Calculated properties

NbCuAl [P4/nmm] was studied in r2SCAN+SOC, where its cell volume V equals 91.99 Å³ and its number of atoms in the cell equals 6.
Ho(CO3)(OH) [P212121] was studied in r²SCAN, where its unit cell volume equals 280.0 Å³ and its number of formula units Z equals 4.